Task: estimate the HLE17 result for hexagonal BaAuP (P-6m2) (+1% uniaxial strain along [0001]).
Answer: DOS within ~0.2 eV of EF 0.032 states/eV per atom

Q: What does DFT (r2SCAN) give for tetragonal MnFeNi4Ga2 (P4/mmm) (+3% uniaxial strain along [001])?
A: The length of lattice vector a is 3.759 Å, the c is 6.715 Å, the crystallographic density Dx is 8.487 g/cm^3, the average nearest-neighbor distance is 2.507 Å, the shortest Mn–neighbor distance in the first coordination shell is 2.547 Å and the longest Mn–neighbour distance in the first coordination sphere is 2.658 Å.

Q: What does r2SCAN+U give for trigonal Ba3LaFe2O9 (P-3m1)?
A: The barium 5d density of states at the Fermi energy per eV per barium atom is 0.004, the lanthanum 5d density of states at the Fermi energy per eV per lanthanum atom is 0.046, the lanthanum 4f density of states at the Fermi energy per eV per lanthanum atom is 0.044, the iron 3d density of states at the Fermi energy per eV per iron atom is 0.22 and the oxygen 2p density of states at the Fermi energy per eV per oxygen atom is 0.20.

Task: estimate the hybrid DFT (HSE06) result for the In 3d5/2 level in luzonite-type In3GaAs4 (P-43m).
Answer: core-electron binding energy (CEBE) measured from the VB top 441.28 eV

Task: estimate the DFT (r2SCAN) result for tetragonal BaMg6Al2 (P4/mmm).
Answer: bulk modulus 39 GPa

Task: estimate the r2SCAN + SOC result for mobile electrons in triclinic TaSbF10 (P-1).
Answer: (PF/τ)_max (300 K) 4.3 ×10¹⁰ W/(m K² s), (PF/τ)_max (600 K) 8.3 ×10¹⁰ W/(m K² s) and (PF/τ)_max (900 K) 10 ×10¹⁰ W/(m K² s)

Task: estimate the r2SCAN+rVV10 result for monoclinic NiV2Se4S2 (C2/m).
Answer: nickel 3d density of states at the Fermi energy per eV per nickel atom 0.28, vanadium 3d density of states at the Fermi energy per eV per vanadium atom 0.52, selenium 4p density of states at the Fermi energy per eV per selenium atom 0.14 and sulfur 3p density of states at the Fermi energy per eV per sulfur atom 0.11

Task: estimate the DFT (r2SCAN) result for tetragonal Nb5Pd4Si4 (I4/m).
Answer: maximum ρλ over the transport axes 19.5 ×10⁻¹⁶ Ω m²

Task: estimate the r2SCAN+rVV10 result for Ba2AgAuP2 (P-6m2).
Answer: average Bader charge of Ba 1.35 e, average Bader charge of Ag -0.15 e, average Bader charge of Au -0.54 e and average Bader charge of P -1.01 e

Q: What does DD-r2SCANH give for Y2CN2O2 (P63/mmc) (+1.5% uniaxial strain along [0001])?
A: The calculated lowest direct band-gap energy E_dir is 6.251 eV.

Q: What does r2SCAN+U+rVV10 give for RbCaMn2Br8 (P-3)?
A: The average Bader charge of Rb is 0.89 e, the average Bader charge of Ca is 1.56 e, the average Bader charge of Mn is 1.33 e and the average Bader charge of Br is -0.64 e.

Task: estimate the r2SCAN shifted to the HSE06 gap result for rhombohedral Nd(HCO2)3 (R3m) (remark: 4f levels left out).
Answer: threshold energy for direct absorption of 1 per micrometer 6.23 eV, calculated absorption onset energy minus bandgap 0.19 eV, threshold energy for direct absorption of 10 per micrometer 7.06 eV, α_direct at λ = 589 nm 0.00 per μm and ideal solar conversion efficiency of a 0.5 micron thick PV cell without phonon-assisted absorption 0.0 %

Q: What does r2SCAN+rVV10 give for tetragonal In4As3Te (I-42m)?
A: The maximum ρλ over the transport axes is 31.4 ×10⁻¹⁶ Ω m².

Q: What does r2SCAN+rVV10 give for a (11-20)-oriented hexagonal TiPdGe surface (P-6m2) (4.3 Å film)?
A: The calculated band gap is 0.00 eV.

Task: estimate the DFT-LDA result for a neutral vacant yttrium site in trigonal Mg3Y3PdGa2 (P31m) (27-atom cell).
Answer: DOS within ~0.4 eV of EF 0.790 states/eV per atom

Q: What does DFT (r2SCAN) give for orthorhombic LiTiO(AsO4) (Pnma)?
A: The average Bader volume per Li atom is 3.1 Å³, the average Bader volume per Ti atom is 7.1 Å³, the average Bader volume per As atom is 7.5 Å³ and the average Bader volume per O atom is 14.9 Å³.

Task: estimate the r2SCAN+U result for Zn2Ta2VO8 (C2/c).
Answer: Ta–O nearest-neighbor distance 1.84 Å, Zn–O nearest-neighbor distance 1.94 Å and V–O nearest-neighbor distance 2.10 Å

Task: estimate the DFT (r2SCAN) result for triclinic Ba8Ag2Sn (P1).
Answer: Ba 5p orbital occupancy per atom 6.0, mean energy of the filled barium 5p states measured from the Fermi level -14.55 eV, Ag 4d orbital occupancy per atom 9.9, mean energy of the filled silver 4d states measured from the Fermi level -4.76 eV, Sn 5s orbital occupancy per atom 1.8 and mean energy of the filled tin 5s states measured from the Fermi level -6.58 eV

Task: estimate the r2SCAN+U+rVV10 result for a (001)-oriented triclinic Cu5O5N surface (P-1).
Answer: E_vac − E_VBM 5.14 eV

Q: What does DFT (r2SCAN) give for monoclinic Ca2Ru3O8 (C2/m)?
A: The phonon contribution to the Helmholtz free energy (T = 50 K) is 67 meV/atom, the phonon contribution to the Helmholtz free energy (T = 100 K) is 65 meV/atom, the phonon contribution to the Helmholtz free energy (T = 200 K) is 57 meV/atom, the phonon contribution to the Helmholtz free energy (T = 298 K) is 42 meV/atom, the phonon contribution to the Helmholtz free energy (T = 600 K) is -41 meV/atom and the phonon contribution to the Helmholtz free energy (T = 1000 K) is -207 meV/atom.

Q: What does DFT (r2SCAN) give for tetragonal BaCu9Au4 (I4/mcm)?
A: The electrical resistivity due to phonon scattering at room temperature in the direction of highest conductivity, calculated with r²SCAN is 10.85 uOhm cm, the resistivity anisotropy ρ_max/ρ_min (r2SCAN) is 1.27, the ρph(77 K) from Ziman's formula with r2SCAN is 2.18 uOhm cm, the r2SCAN phonon-limited TCR at room temperature is 0.351 % per K, the Drude relaxation time at room temperature (r2SCAN) is 21.6 fs and the ħω_p (r²SCAN) is 4.41 eV.

Task: estimate the HSE06 + SOC result for electrons in Ga4AsP3 (P-43m).
Answer: (PF/τ)_max (300 K) 21 ×10¹⁰ W/(m K² s), (PF/τ)_max (600 K) 71 ×10¹⁰ W/(m K² s) and (PF/τ)_max (900 K) 130 ×10¹⁰ W/(m K² s)

Q: What does r2SCAN+rVV10 give for the (20-1) surface of C14H12Br2N2Pb (C2/c) (ending in Br (out of HBr) over H, H, H (out of HBr), PbC14N2H6, HBr, H, H, H, H, HBr and PbC14N2H6)?
A: The half the trace of the surface stress tensor (tensile positive) is 0.1 N/m.

Q: What does SevenNet-l3i5+D3(BJ) (machine-learned potential) give for tetragonal Ga4SnSb2Se (I-42m)?
A: The bulk modulus is 58 GPa.

Q: What does r2SCAN with HSE06's shift give for a-ZrO2-SiO2-HfO2-La2O3 (molar ratio 52.1:22.9:20.8:4.2) (remark: a learned potential made the glass)?
A: The calculated optical gap E_opt from Tauc extrapolation is 5.335 eV and the real part of the refractive index at 633 nm is 2.025.

Task: estimate the DFT (r2SCAN) result for monoclinic Y3Pt4Ga2 (C2/m).
Answer: interband ε2 at 0.5 eV 75, interband ε2 at 0.75 eV 56, interband ε2 at 1 eV 40, interband ε2 at 1.25 eV 25, interband ε2 at 1.5 eV 16 and interband ε2 at 2 eV 11

Q: What does DFT (r2SCAN) give for orthorhombic Cs2GeP2 (Ibam) (-3.6% biaxial strain in the (100) plane, other dimensions held) (remark: without LO-TO splitting)?
A: The highest optical phonon frequency at Γ is 379 cm-1.

Task: estimate the r2SCAN+rVV10 shifted to the HSE06 gap result for CsCdAuS2 (Cmme).
Answer: refractive index n (λ → ∞) 2.27, ε_inf 5.15, index of refraction n for 589 nm light 2.38, birefringence Δn at long wavelengths 0.065, 589 nm birefringence 0.069 and Abbe value 15

Task: estimate the r2SCAN shifted to the HSE06 gap result for triclinic Ca2AgTeO6 (P1).
Answer: calculated absorption onset energy minus bandgap 0.10 eV, threshold energy for direct absorption of 10 per micrometer 2.06 eV and ideal solar conversion efficiency of a 0.5 micron thick PV cell without phonon-assisted absorption 18.6 %

Task: estimate the r2SCAN+rVV10 result for rhombohedral Bi2SbAs (R3m).
Answer: density of states at the Fermi level with spin-orbit coupling 0.17 per eV per atom

Q: What does r2SCAN+rVV10 give for a (112)-oriented tetragonal Cu2BeSnSe4 surface (I-4) (remark: may be polar)?
A: The E_surf is 0.60 J m⁻².

Task: estimate the r2SCAN+U result for monoclinic Na4Y3VO8 (C2/m).
Answer: energy above the hull (EAH) 59 meV/atom and crystallographic density Dx 4.30 g/cm^3